Calculations on LaNi2B2C (No. 139) with PBEsol+U yield a volume of the conventional unit cell of 136.5 Å³, a number of formula units Z of 2 and a volume per atom of 11.38 Å³.
Calculations on KCdCl2Br (P4/mmm) with MS2 yield a cell volume V of 147.1 Å³ and a number of formula units Z of 1.
Calculations on TiNiAl4 (No. 24) with DFT (PBEsol) yield a volume of the conventional unit cell of 701.9 Å³ and a number of formula units Z of 8.
With DFT (PBEsol), we obtain for SrRhO6I (P312) a cell volume V of 125.7 Å³ and a number of atoms in the cell of 9.
Calculations on K7Si3C32F21 (No. 1) with r2SCAN+rVV10 yield a volume of the conventional unit cell (63 atoms) of 835.4 Å³ and a volume per atom of 13.26 Å³.
Calculations on rhombohedral B13C2 with HISS yield a volume of the conventional unit cell (hexagonal axes) of 328.2 Å³ and a number of formula units Z of 3.
Calculations on La2YAl (No. 63) with DFT (r2SCAN) yield a volume of the unit cell of 474.7 Å³, a number of atoms in the cell of 16 and a volume per atom of 29.67 Å³.
Calculations on Y4P3Se (No. 139) with optB86b-vdW yield a unit cell volume (16 atoms) of 362.5 Å³ and a volume per atom of 22.66 Å³.
Calculations on YScS3 (No. 62) with DFT (r2SCAN) yield a volume of the conventional unit cell of 426.2 Å³ and a number of atoms in the cell of 20.
With MACE-MPA-0 (machine-learned potential), we obtain for ferroelectric LiNbO3 (No. 161) a volume of the conventional unit cell (hexagonal axes, Z = 6) of 335.4 Å³.
Calculations on P-phase NaNbO3 (Pbcm) with SCAN yield a volume of the conventional unit cell of 470.0 Å³ and a number of atoms in the cell of 40.
With r2SCAN-L, we obtain for NbPt (No. 221) a conventional cell volume (2 atoms) of 34.23 Å³ and a volume per atom of 17.12 Å³.
With r2SCAN+U+rVV10, we obtain for Ni3(Se2O7)(SeO4)2 (No. 12) a cell volume (Z = 4) of 1098 Å³.
Calculations on Sr3CaSn16 (Imm2) with DFT (r2SCAN) yield a unit cell volume (40 atoms) of 1144 Å³.
Calculations on sulvanite-type Cu3TaS4 (P-43m) with r2SCANh yield a unit cell volume (Z = 1) of 167.2 Å³.
With r2SCAN+rVV10, we obtain for Lu6B14O21Cl18 (No. 1) a cell volume V of 1055 Å³, a number of formula units Z of 1 and a volume per atom of 17.88 Å³.
With DFT (PBEsol), we obtain for antifluorite K2ReCl6 (No. 225) (remark: not the ground state) a cell volume of 933.9 Å³ and a number of formula units Z of 4.
With DFT (r2SCAN), we obtain for Hf2NbSb (No. 123) a volume of the unit cell (4 atoms) of 82.23 Å³.
Calculations on Li2ZnB2O5 (P1) with hybrid DFT (HSE06) yield a unit cell volume of 94.60 Å³ and a number of atoms in the cell of 10.
With hybrid DFT (HSE06), we obtain for Sb2O3 (No. 159) a conventional cell volume of 343.9 Å³ and a number of atoms in the cell of 20.
With hybrid DFT (HSE06), we obtain for Ca2PbSnTe4 (No. 119) a volume of the unit cell of 530.4 Å³ and a number of formula units Z of 2.
With AM05, we obtain for Ni9InSn2 (No. 187) a unit cell volume of 160.8 Å³, a number of atoms in the cell of 12 and a volume per atom of 13.40 Å³.
With r2SCAN+rVV10, we obtain for Ba3Ta2S7 (No. 139) a unit-cell volume of 586.1 Å³ and a number of atoms in the cell of 24.
Calculations on ZrV2WN2 (No. 51) with DFT (PBEsol) yield a volume of the conventional unit cell (Z = 2) of 139.3 Å³.
With DFT (PBEsol), we obtain for InSb3P2As2 (No. 8) a volume of the unit cell of 421.1 Å³ and a number of formula units Z of 2.
Calculations on Bi2TlO4F (No. 12) with DFT (PBEsol) yield a unit cell volume of 231.2 Å³ and a number of atoms in the cell of 16.
Calculations on AgI (No. 225) with AFQMC yield a unit cell volume (Z = 4) of 224.6 Å³.
With OFR2, we obtain for VMo2Si6 (No. 21) a unit cell volume of 234.4 Å³, a number of formula units Z of 2 and a volume per atom of 13.02 Å³.
Calculations on CaAu2Sn2 (No. 12) with HSE12s yield a volume of the conventional unit cell of 245.8 Å³ and a number of formula units Z of 2.
Calculations on PbIrPAs (No. 156) with PET-OMAD-S (machine-learned potential) (remark: doubtful: it relaxed to a cell whose proportions differ from the given one's by over 8%) yield a unit-cell volume of 94.62 Å³ and a number of formula units Z of 1.
Calculations on Au2In2TeSe3 (No. 5) with hybrid DFT (HSE06) yield a volume of the unit cell of 465.4 Å³, a number of formula units Z of 2 and a volume per atom of 29.09 Å³.
Calculations on SiSe2 (No. 43) with DFT (r2SCAN) yield a unit-cell volume (72 atoms) of 2189 Å³.